Simulation summary

CaHgSi (space group P-62m); PET-OMAD; rise of pressure for each kelvin at fixed volume and 300 K by a learned potential 3.24 MPa/K
NaLiBi2 (space group P4/mmm); PET-OMAD; rise of pressure for each kelvin at fixed volume and 300 K by a learned potential 2.30 MPa/K
Ba3Rh5In (space group P-3m1); PET-OMAD; rise of pressure for each kelvin at fixed volume and 300 K by a learned potential 5.42 MPa/K
Ca2PdCu2Zn4 (space group C2/m); PET-OMAD; rise of pressure for each kelvin at fixed volume and 300 K by a learned potential 2.84 MPa/K
La3Cu3Sb4 (space group I-43d); PET-MAD; rise of pressure for each kelvin at fixed volume and 300 K by a learned potential 2.79 MPa/K
Co2Nb4O13 (space group C2/m); PET-OMAD; rise of pressure for each kelvin at fixed volume and 300 K by a learned potential 0.62 MPa/K
zircon-type TaBO4; PET-OMAD; rise of pressure for each kelvin at fixed volume and 300 K by a learned potential 2.57 MPa/K
Hf6N (space group R-3); PET-OMAD; rise of pressure for each kelvin at fixed volume and 300 K by a learned potential 2.39 MPa/K
SrHgPb (space group P63mc); PET-OMAD; rise of pressure for each kelvin at fixed volume and 300 K by a learned potential 2.88 MPa/K
K4Zn3Ga2Sb3 (space group P-6m2); PET-OMAD; rise of pressure for each kelvin at fixed volume and 300 K by a learned potential 1.82 MPa/K
PrRuC2 (space group Amm2); PET-OMat; rise of pressure for each kelvin at fixed volume and 300 K by a learned potential 4.86 MPa/K
NaCdBi (space group F-43m); PET-OMAD; rise of pressure for each kelvin at fixed volume and 300 K by a learned potential 2.36 MPa/K
Dy2NiAs2 (space group R-3m); PET-OMat; rise of pressure for each kelvin at fixed volume and 300 K by a learned potential 2.87 MPa/K
Ca3Ag3Sb2P (space group P-62m); PET-OMAD; rise of pressure for each kelvin at fixed volume and 300 K by a learned potential 4.00 MPa/K
eta-Hf3N2 (space group R-3m); PET-OMAD; rise of pressure for each kelvin at fixed volume and 300 K by a learned potential 3.91 MPa/K
Hf2BN (space group R-3m); PET-OMAD; rise of pressure for each kelvin at fixed volume and 300 K by a learned potential 3.87 MPa/K
Ba8PbGe3 (space group Pm); PET-OMAD; rise of pressure for each kelvin at fixed volume and 300 K by a learned potential 1.15 MPa/K